When RaB₂S₄ (I4, #79) is calculated with r²SCAN+rVV10, the energy above the lowest-energy combination of other phases is 43 meV atom⁻¹.